According to a dielectric-dependent hybrid+SOC, Ca0.5Ba0.5SnO3/AgNbO3 grown on Ca0.5Ba0.5SnO3(001) has an Ev(Ba0.5Ca0.5SnO3) - Ev(AgNbO3) of -1.266 eV, a calculated band gap Eg of Ca0.5Ba0.5SnO3 of 4.005 eV and a calculated band gap Eg of AgNbO3 of 2.204 eV.
At the r2SCAN+rVV10 level, a Ti(10-10) [P63/mmc]/LaTe(100) [Fm-3m] junction shows a work of separation per unit area of 2.26 J/m², a shortest nearest-neighbor distance across the interface of 2.75 Å and a work function difference (Ti minus LaTe) of 1.18 eV.